First-principles data

crystal; space group; functional; total spin moment [μB per formula unit]
Ba3MgNp2O9; P-3m1; r²SCAN; 0.00